1. buetschliite (K2Ca(CO3)2): rev-vdW-DF2 cell volume (hexagonal axes) 451.4 Å³, number of atoms in the cell 33, volume per atom 13.68 Å³
2. bixbyite Sc2O3: MACE-MPA-0 (machine-learned potential) cell volume 975.1 Å³, number of atoms in the cell 80
3. Al3 Ga2 N7 Sc2 (No. 8): PET-OMAD-S+D3(BJ) (machine-learned potential) cell volume 260.6 Å³, number of atoms in the cell 28
4. Mo1 Sb1 Si1 (No. 107): TM cell volume 99.40 Å³, number of formula units Z 2
5. Ni2CuSn (P4/mmm): PBEsol cell volume (4 atoms) 51.29 Å³, volume per atom 12.82 Å³
6. MgTaN2 (I41/amd): r²SCAN cell volume (Z = 4) 162.6 Å³
7. Al1 Co4 Ge1 In2 (No. 47): PBEsol cell volume 105.4 Å³, number of atoms in the cell 8
8. chalcopyrite BeSiAs2: r²SCAN cell volume (Z = 4) 303.5 Å³, volume per atom 18.97 Å³
9. LaFeSi2 (Cmcm): r²SCAN cell volume (16 atoms) 297.6 Å³
10. Mg4ZnCdS6 (C2/m): PBEsol cell volume 421.3 Å³, number of atoms in the cell 24
11. Pt4 Sn1 (No. 87): vdW-DF-cx cell volume (Z = 2) 161.7 Å³
12. kesterite-type Cu2ZnSnS4: PET-OMat-S+D3(BJ) (machine-learned potential) cell volume (Z = 2) 312.4 Å³
13. Ge1 Pt2 Si1 (No. 123): AM05 cell volume 60.65 Å³, number of formula units Z 1
14. InSc7N8 (R-3m): SevenNet-0 (machine-learned potential) cell volume (hexagonal axes) 558.8 Å³, number of formula units Z 3
15. antiperovskite Sr3SnO: HSE06 cell volume (Z = 1) 136.3 Å³
16. Cu1 Rh1 W2 (No. 25): r²SCAN+SOC cell volume (4 atoms) 56.87 Å³
17. Ca1 Cl6 Cs2 Ge1 (No. 225): r²SCAN cell volume 1232 Å³, number of atoms in the cell 40, volume per atom 30.79 Å³
18. YTi2Rh3 (P4/mmm): r²SCAN cell volume 98.82 Å³, number of atoms in the cell 6, volume per atom 16.47 Å³
19. Ca1 Zn2 (No. 74): PET-OMat-S (machine-learned potential) cell volume 256.0 Å³, number of atoms in the cell 12
20. As1 Cu3 (No. 221): PET-OMAD-S (machine-learned potential) cell volume 50.49 Å³, number of atoms in the cell 4, volume per atom 12.62 Å³
21. CuPt-ordered GaP0.5As0.5: GFN1-xTB (tight binding) cell volume (hexagonal axes) 278.0 Å³, number of atoms in the cell 12, volume per atom 23.16 Å³
22. La2 O6 Sc1 Y1 (No. 14): SevenNet-0 (machine-learned potential) cell volume 291.7 Å³, number of atoms in the cell 20, volume per atom 14.59 Å³
23. N4 Sr1 Ti3 (No. 166): r²SCAN cell volume (hexagonal axes, Z = 3) 262.8 Å³
24. Al3 Au1 Mg2 (No. 166): PBEsol cell volume (hexagonal axes, 18 atoms) 322.8 Å³
25. Nb2 V1 W1 (No. 225): HSE06 cell volume (Z = 4) 258.2 Å³
26. V2AlC MAX phase: MS2 cell volume (8 atoms) 94.85 Å³, volume per atom 11.86 Å³
27. B4 Ca1 O7 (No. 14): PBE cell volume (96 atoms) 987.8 Å³, volume per atom 10.29 Å³
28. Fe2 Si2 Sr1 (No. 139): PBEsol cell volume 162.9 Å³, number of atoms in the cell 10
29. wurtzite InAs (P63mc): PET-OMat-S (machine-learned potential) cell volume (Z = 2) 118.8 Å³, volume per atom 29.69 Å³
30. Se5 Ta2 (No. 15): r²SCAN+D3(BJ)-ATM cell volume (28 atoms) 675.8 Å³
31. Ag2 Ca1 O4 Sn1 (No. 10): SevenNet-l3i5 (machine-learned potential) cell volume (Z = 1) 114.1 Å³
32. NiC2O4 (P21/c): PBEsol cell volume 134.1 Å³, number of atoms in the cell 14, volume per atom 9.577 Å³